compound & space group & theory & calculated energy gap [eV] \\
\hline
orthorhombic K2Se (potassium selenide) & Pnma, #62 & hybrid DFT (HSE06) & 2.96 \\